{"formula": "amorphous Si52B34P14 oxide", "xc": "r2SCAN", "remark": "a learned potential made the glass", "static dielectric constant": 3.874}
{"formula": "orthorhombic Y2TiO5", "case": "oxygen-site chlorine, 4c position, (x, y, z) = (0.49, 0.25, 0.11)", "xc": "r2SCAN with HSE06 band edges", "remark": "further charges may be stable", "transition level above valence band (+1/0) [eV]": 4.30, "transition level below conduction band (+1/0) [eV]": 0.89}
{"formula": "Cd4SiS6", "sg": "Cc", "xc": "HSE06", "formation energy [eV/atom]": -0.8}
{"formula": "strontium hexaferrite (SrFe12O19)", "xc": "r2SCAN+U", "nearest neighbours (Fe–O) [Å]": 1.86, "nearest neighbours (Sr–O) [Å]": 2.81}
{"formula": "La2RhZnIn", "sg": "P21/m, no. 11", "xc": "r2SCAN", "formation energy [eV/atom]": -0.6}
{"formula": "Na2DyIO6", "sg": "P21/c, no. 14", "xc": "HSE06", "remark": "4f levels left out", "calculated band gap [eV]": 4.7}
{"formula": "BaAsS2", "sg": "P21/c, no. 14", "case": "electron carriers", "xc": "HSE06+SOC", "Seebeck coefficient at 600 K (doping 1e+18 per cm³) [μV/K]": -613, "Seebeck coefficient at 600 K (doping 1e+19 per cm³) [μV/K]": -415, "Seebeck coefficient at 600 K (doping 1e+20 per cm³) [μV/K]": -222, "Seebeck coefficient at 600 K (doping 1e+21 per cm³) [μV/K]": -65}
{"formula": "Mg2HfTa3N6", "sg": "C2/m, no. 12", "xc": "r2SCAN", "unscreened plasma energy of free electrons [eV]": 3.84, "least unscreened plasma energy over polarisations [eV]": 2.68, "lowest plasmon [eV]": 22.90, "plasmonic quality −ε1/ε2 at 633 nm": 0.37, "sunlight absorbed by an opaque piece [%]": 49}
{"formula": "Bi2GeO5", "sg": "Cmc21, no. 36", "xc": "r2SCAN", "electrons per atom (filled shells, Bi 6s)": 1.8, "band centre from the valence band top (filled shells, Bi 6s) [eV]": -7.92, "electrons per atom (filled shells, Bi 6p)": 1.3, "band centre from the valence band top (filled shells, Bi 6p) [eV]": -3.41, "electrons per atom (filled shells, Ge 4s)": 0.5, "band centre from the valence band top (filled shells, Ge 4s) [eV]": -7.58}
{"formula": "Au2Se", "sg": "P4/nmm, no. 129", "xc": "r2SCAN+rVV10", "field gradient Vzz (Se) [×10²¹ V/m²]": 6.11, "field gradient's asymmetry (Se)": 0.00}
{"formula": "AgPdPtO4", "sg": "Imma, no. 74", "xc": "r2SCAN", "mean Bader charge (Ag) [e]": 0.75, "mean Bader charge (Pd) [e]": 1.21, "mean Bader charge (Pt) [e]": 1.59, "mean Bader charge (O) [e]": -0.89}
{"formula": "LiTl2Cr3F12", "sg": "C2, no. 5", "xc": "r2SCAN+U", "volume [Å³/atom]": 15}
{"formula": "AgTiS2", "sg": "R-3m", "xc": "r2SCAN", "mean Bader basin volume (Ag) [Å³]": 23.3, "mean Bader basin volume (Ti) [Å³]": 9.0, "mean Bader basin volume (S) [Å³]": 22.3}
{"formula": "1L phosphorene contacted by CoSi2(110)", "xc": "r2SCAN+rVV10", "remark": "the sheet didn't stay whole", "unrelaxed work of separation [J/m²]": 1.95, "spacing [Å]": 2.33, "work function of the contact [eV]": 5.02, "change of vacuum level on adding the sheet [eV]": -0.353}
{"formula": "La4RuCu", "sg": "C2/c, no. 15", "xc": "r2SCAN", "reflectance (450 nm) [%]": 56, "reflectance (550 nm) [%]": 57, "reflectance (633 nm) [%]": 59, "reflectance (650 nm) [%]": 60}
{"formula": "CaMg4Rh2", "sg": "P42/mnm, no. 136", "xc": "r2SCAN", "wavelength (dip in reflectance) [nm]": 420, "reflectance (dip in reflectance) [%]": 56}
{"formula": "Al(110)/K2PtCl6(110) interface", "xc": "r2SCAN+rVV10", "remark": "this method failed a lab check: work of separation", "work of separation [J/m²]": 1.04}
{"formula": "V4O5", "sg": "I4/m, no. 87", "xc": "r2SCAN+U", "largest atomic moment [μB]": 1.78, "magnetisation [T]": 0.00, "lead of parallel spins over the best other order [meV per magnetic atom]": -214}
{"formula": "C9H6BrClS", "sg": "P21/c, no. 14", "xc": "r2SCAN+rVV10", "energy above hull [meV/atom]": 159, "cohesive energy [eV/atom]": 4.98, "density [g/cm³]": 1.98}
{"formula": "AgZnGa", "sg": "P3m1", "xc": "r2SCAN", "bulk modulus [GPa]": 85}
{"formula": "ordered In0.5Al0.5Sb", "sg": "Pm, no. 6", "case": "indium-site tin (site 3 of 3), sublattice concentration 1/12", "xc": "PBEsol+D3(BJ)", "remark": "doubtful: it includes the strain energy of another functional's geometry", "substitution energy [eV]": 0.6}
{"formula": "YZn(110)/BaO(100) interface, coincidence cell 2", "xc": "r2SCAN+rVV10", "shortest distance across [Å]": 2.16, "interface dipole [eV]": 2.92}
{"formula": "CuV13Mo14O77", "sg": "R3, no. 146", "xc": "HSE06", "calculated band gap with spin-orbit coupling [eV]": 0.79}
{"formula": "diamond-cubic Ge", "sg": "Fd-3m, no. 227", "case": "tin at a substitutional site, Δμ at the growth limit of lowest defect ΔH_f", "xc": "r2SCAN with HSE06 band edges", "formation energy with Fermi level at valence band top (charge 0) [eV]": 0.33}
{"formula": "tetragonal In2S3", "case": "sulfur-on-indium antisite defect, Wyckoff site 16h, x = 0, y = 0.02, z = 0.67, growth conditions giving the lowest defect formation energy", "xc": "r2SCAN with HSE06 band edges", "remark": "further charges may be stable", "formation energy with Fermi level in mid gap [eV]": 1.23}
{"formula": "CsNaHfF6", "sg": "P-31c, no. 163", "xc": "r2SCAN", "energy above hull [meV/atom]": 29, "cohesive energy [eV/atom]": 5.15, "density [g/cm³]": 3.99, "formation energy with spin-orbit coupling [eV/atom]": -3.660}
{"formula": "ordered MoS0.5Te1.5", "sg": "C2/m, no. 12", "case": "isolated sheet, 2 monolayers", "xc": "rVV10", "cleavage energy [J/m2]": 0.5}
{"formula": "Li2MnBr6", "sg": "R-3", "xc": "r2SCAN+U+rVV10 shifted to the HSE06 gap", "calculated onset above band gap [eV]": 0.33, "onset of direct absorption at 10 per μm [eV]": 1.52, "direct absorption at 589 nm [per μm]": 28, "efficiency of an ideal solar cell 0.5 μm thick by direct absorption [%]": 23.2}
{"formula": "RhCuGa4", "sg": "I41/amd, no. 141", "xc": "r2SCAN", "plasma frequency [eV]": 6.77, "rms Fermi velocity [×10⁵ m/s]": 8.48, "resistivity times mean free path [×10⁻¹⁶ Ω m²]": 9.50, "lowest plasma frequency [eV]": 6.50, "highest plasma frequency [eV]": 6.91, "resistivity times mean free path along best axis [×10⁻¹⁶ Ω m²]": 9.18}
{"formula": "CoNbN2", "sg": "P63mc", "xc": "r2SCAN", "calculated band gap [eV]": 0.0}
{"formula": "SrPd2(100)/TiAl3(001) interface", "xc": "r2SCAN+rVV10", "work of separation [J/m²]": 3.35, "shortest distance across [Å]": 2.52, "contact potential [eV]": -0.38}
{"formula": "InAlTeO6", "sg": "P-31c, no. 163", "xc": "r2SCAN", "electrons per atom (filled shells, In 5s)": 0.5, "band centre from the valence band top (filled shells, In 5s) [eV]": -5.10, "electrons per atom (filled shells, In 5p)": 0.7, "band centre from the valence band top (filled shells, In 5p) [eV]": -3.49, "electrons per atom (filled shells, Al 3p)": 0.6, "band centre from the valence band top (filled shells, Al 3p) [eV]": -3.56}